{"formula": "B2AsSb", "sg": "#115", "xc": "MACE-MPA-0 (machine-learned potential)", "volume of the unit cell [Å³]": 64.03, "number of formula units Z": 1, "volume per atom [Å³]": 16.01}
{"formula": "Lu2Gd2C7", "sg": "#14", "xc": "PBE+U", "volume of the unit cell [Å³]": 315.3, "number of atoms in the cell": 22}
{"formula": "Pb3HfZr2Se9", "sg": "#156", "xc": "PBEsol", "volume of the unit cell [Å³]": 435.6, "number of atoms in the cell": 15}
{"formula": "C6H14Cl4CoAs2", "sg": "#14", "xc": "HSE06+D3", "volume of the unit cell (108 atoms) [Å³]": 1305}
{"formula": "YCu4AlGa", "sg": "#119", "xc": "PBEsol", "volume of the unit cell (Z = 2) [Å³]": 202.4}
{"formula": "BTeF", "sg": "#156", "xc": "PET-MAD-S 1.6+D3(BJ) (machine-learned potential)", "volume of the unit cell [Å³]": 58.74, "number of formula units Z": 1}
{"formula": "SeS", "sg": "#3", "xc": "PBE+D3(BJ)", "remark": "doubtful", "volume of the unit cell [Å³]": 144.8, "number of formula units Z": 3}
{"formula": "Sc4In3Ge", "sg": "#25", "xc": "PBEsol", "volume of the unit cell [Å³]": 177.0, "number of formula units Z": 1}